Calculated properties

1. La4Pt3Te in #63: r²SCAN total magnetic moment 0.00 μB per formula unit
2. Hf11Ti35BeAl in #6: r²SCAN total magnetic moment 0.00 μB per formula unit
3. CrVP2S6 in #5: r2SCAN+rVV10 (remark: the magnetic order is undecided) total magnetic moment 0.00 μB per formula unit
4. Zn2TeSe in #160: r2SCAN+rVV10 total magnetic moment 0.00 μB per formula unit